Simulation summary

Compound & Symmetry & Functional & Result \\
\hline
rhombohedral YB & R$\bar{3}$m, rhombohedral & DFT (r2SCAN) & superconducting gap Δ 0.65 meV; relative spread of SC gap values 88 %; London penetration length 61 nm; SC coherence length (ξ) 68 nm; Sommerfeld constant γ including the electron-phonon factor (1 + λ) 7.4 mJ/(K² mol of formula units); density of states at the Fermi level for both spins 0.95 per eV per atom \\
cubic CaSn$_3$ & Pm$\bar{3}$m, cubic & PBEsol+SOC & superconducting gap Δ 0.042 meV; London penetration length 50 nm; SC coherence length (ξ) 3100 nm; Sommerfeld constant γ including the electron-phonon factor (1 + λ) 3.8 mJ/(K² mol of formula units); density of states at the Fermi level for both spins 0.28 per eV per atom; ω$_p$ 4.8 eV \\